## antifluorite K2O
DFT-r2SCAN results
conventional cell volume: 257.2 Å³
number of formula units Z: 4

## monoclinic Ca3MoO6 (space group #14)
DFT-HSE06 results
cell volume V (20 atoms): 255.2 Å³

## tetragonal BaZnAg2Ga (space group #107)
PET-OMAD-S (machine-learned potential) results
volume of the conventional unit cell: 224.1 Å³
number of formula units Z: 2

## tetragonal Rh8Au (space group #139)
DFT-PBEsol results
cell volume V: 252.7 Å³
number of formula units Z: 2
volume per atom: 14.04 Å³

## Bi3AsSe3Te3 (space group R3m)
PBE+D3(BJ) results
volume of the conventional unit cell (hexagonal axes, Z = 3): 872.3 Å³

## orthorhombic SbCl3 (space group #40)
rev-vdW-DF2 results
remark: doubtful
unit cell volume: 525.9 Å³
number of atoms in the cell: 16

## trigonal Ga3AlN4 (space group #156)
PET-OMat-S (machine-learned potential) results
unit cell volume: 91.77 Å³
number of formula units Z: 1

## La2Au4SnGe3 (space group P-4m2)
DFT-r2SCAN results
cell volume (10 atoms): 219.0 Å³

## tetragonal ZrTaSi (space group #139)
DFT-r2SCAN results
unit cell volume (Z = 4): 217.7 Å³

## tetragonal Ag3In4 (space group #139)
DFT-r2SCAN results
unit-cell volume: 307.6 Å³
number of formula units Z: 2
volume per atom: 21.97 Å³

## triclinic C12H7Br3O (space group #2)
r2SCAN+rVV10 results
unit-cell volume (Z = 2): 593.9 Å³

## hexagonal AlP2 (space group #191)
PET-OMat-S (machine-learned potential) results
unit cell volume: 48.55 Å³
number of atoms in the cell: 3

## trigonal La3LuZn3Ta2O14 (space group #150)
DFT-HSE06 results
volume of the unit cell (23 atoms): 338.1 Å³

## rutile ZnF2 (space group P42/mnm)
DFT-r2SCAN results
cell volume (6 atoms): 69.18 Å³
volume per atom: 11.53 Å³

## Nb3GeC (space group Cmcm)
DFT-r2SCAN results
unit-cell volume: 294.9 Å³
number of formula units Z: 4
volume per atom: 14.74 Å³

## hexagonal PaUHf (space group #194)
DFT-r2SCAN results
volume of the conventional unit cell (Z = 2): 135.4 Å³

## monoclinic K2NiZr2F12·6H2O (space group #14)
r2SCAN+U results
conventional cell volume: 768.6 Å³
number of atoms in the cell: 70
volume per atom: 10.98 Å³

## CaC2-type LuC2 (space group #139)
MACE-MPA-0 (a learned potential that was trained on PBE), at its own relaxed structure and not DFT's results
unit-cell volume: 75.96 Å³
number of formula units Z: 2
volume per atom: 12.66 Å³

## tetragonal NiFe (space group #123)
MEAM (force field) results
unit cell volume: 68.47 Å³
number of atoms in the cell: 6

## CaYGa (space group Cmcm)
DFT-r2SCAN results
unit cell volume (12 atoms): 362.0 Å³

## Pd5Au4Zn (space group P4/mmm)
DFT-r2SCAN results
volume of the conventional unit cell (Z = 1): 157.3 Å³

## monoclinic Al3InSe4 (space group #8)
HSE06+D3 results
volume of the conventional unit cell: 847.4 Å³
number of atoms in the cell: 32
volume per atom: 26.48 Å³

## Ca3Mg2Ni13 (space group R-3m)
DFT-r2SCAN results
volume of the unit cell (hexagonal axes, Z = 3): 743.0 Å³

## orthorhombic Ga2NP (space group #31)
DFT-PBEsol results
unit cell volume (8 atoms): 122.2 Å³
volume per atom: 15.27 Å³

## cubic RbCaF3
MS2 results
volume of the conventional unit cell: 88.60 Å³
number of formula units Z: 1

## monoclinic BaCuBiSe3 (space group #11)
DFT-HSE06 results
unit cell volume: 338.8 Å³
number of atoms in the cell: 12
volume per atom: 28.23 Å³

## tetragonal CoAl2 (space group #139)
DFT-PBEsol results
cell volume V: 75.34 Å³
number of formula units Z: 2

## wurtzite HgSe (space group #186)
Stillinger-Weber (force field) results
conventional cell volume: 112.6 Å³
number of atoms in the cell: 4

## hexagonal NbCrSi (space group #189)
DFT-r2SCAN results
conventional cell volume (Z = 3): 132.0 Å³

## monoclinic NaAlSe2 (space group #12)
DFT-PBEsol results
conventional cell volume: 487.1 Å³
number of atoms in the cell: 16

## orthorhombic B2Al2N3As (space group #35)
DFT-HSE06 results
unit cell volume (Z = 2): 163.6 Å³

## monoclinic Bi2O3 (space group #12)
DFT-r2SCAN results
unit cell volume: 164.9 Å³
number of formula units Z: 2